Simulation summary

formula, symmetry, case, functional, relative energy vs. the R3m ordering with 25% heteroatomic pairs [meV atom⁻¹]
rhombohedral ordered CdS0.5Te0.5, R3m, R3m atomic arrangement with 50% mixed pairs, PBEsol, 2.569